Calculated properties

r2SCAN+rVV10 gives a random substitutional alloy of Sn<sub>0.625</sub>Rh<sub>0.375</sub>S (Pnma, orthorhombic) a volume of 20.1 Å³/atom. r2SCAN+U gives TiV3O8 (Cc) a Curie temperature of 40 K, a mean field temperature of 133 K, a Curie Weiss temperature of 126 K and a magnon bandwidth of 131 meV. PBEsol+DMFT at 600 K with J = 0.3 eV and a fixed double counting predicts that orthorhombic Co<sub>8</sub>GeSi<sub>2</sub> (Immm, orthorhombic) (j: 0.3, double counting: fixed, bands: pbesol, kelvin: 600) has a magnetic ions' share of the states at the poorer edge of the gap by DMFT, taken as 0 if there is no gap or a wide band sets it of 0.00 %. r2SCAN predicts that tetragonal Cu<sub>2</sub>HoGdO<sub>2</sub>S<sub>2</sub> (P4mm, tetragonal) has a hole mass (in the ab plane) of 0.89 m_e and a hole mass (along c) of 3.8 m_e. r2SCAN+U shifted to the HSE06 gap predicts that Tl2CdFeF6 (Immm) has a refractive index at long wavelengths of 1.80, an electronic permittivity of 3.25, a refractive index at 589 nm of 1.84, a birefringence at long wavelengths of 0.005, a birefringence at 589 nm of 0.005 and an onset of direct absorption at 1 per μm of 4.59 eV. AM05 gives tetragonal Ga<sub>2</sub>Ca<sub>3</sub>O<sub>6</sub> (I4/mmm, tetragonal) a hole mass (harmonic mean over directions) of 1.046 m_e. PET-OMAD-S (machine-learned potential) predicts that tetragonal SrCsSb (P4/nmm, tetragonal) has a bulk modulus of 16 GPa. r2SCAN+rVV10 predicts that C10H15Cl2N3Zn (P-1) has a hole mass (at 5° from a) of 2.7 m_e, a hole mass (at 21° from [111]) of 5.7 m_e and a hole mass (at 16° from [01−1]) of 42 m_e. rVV10 gives Pb replacing Nb in 1T-niobium diselenide (11.1% Pb substitution) (remark: doubtful: a reported test of magnetic order or of stability may not show what is said of it) a density of states within about 0.4 eV of the Fermi level of 0.453 states/eV per atom. r2SCAN predicts that ZrTiO4 (P2/c) has a formation energy of -3.53 eV/atom. Experimentally, ZrTiO4 (Pbcn) has a formation enthalpy of -2024.1 kJ/mol (298 K). r2SCAN+rVV10 gives orthorhombic AlYS<sub>3</sub> (Ama2, orthorhombic) a field gradient Vzz (Y) of 2.56 ×10²¹ V/m², a field gradient's asymmetry (Y) of 0.43, a field gradient Vzz (Al) of 1.68 ×10²¹ V/m², a field gradient's asymmetry (Al) of 0.36, a quadrupole coupling size (Al) of 5.97 MHz and a highest NQR line (Al) of 1.75 MHz. PBEsol predicts that cubic GaLa<sub>3</sub>O (Pm-3m, cubic) has a density of states within about 0.2 eV of the Fermi level of 0.592 states/eV per atom, a shear modulus (Hill average) of 38.96 GPa, a Young's modulus (Hill average) of 99.69 GPa, an elastic constant C11 of 145.8 GPa, an elastic constant C12 of 40.13 GPa and an elastic constant C44 of 31.72 GPa. r2SCAN+rVV10 gives Na2Pb3CeSe6 (No. 12) an energy above hull of 4 meV/atom, a cohesive energy of 3.84 eV/atom, a density of 6.47 g/cm³ and a formation energy with spin-orbit coupling of -1.107 eV/atom. HSE06 predicts that orthorhombic FeRb<sub>2</sub>F<sub>5</sub> (Pnma, orthorhombic) has an electronic permittivity of 2.22, a refractive index of 1.49, a birefringence of 0.015, a reflectance below the gap of 0.039 and an electronic polarisability of 9.04 Å³ per formula unit. r2SCAN gives triclinic Al<sub>6</sub>Be<sub>5</sub>O<sub>14</sub> (P1, triclinic) a net magnetic moment of 0.00 μB/atom. r2SCAN gives TiP/ZnO (0001) an interface energy of -1.49 J/m².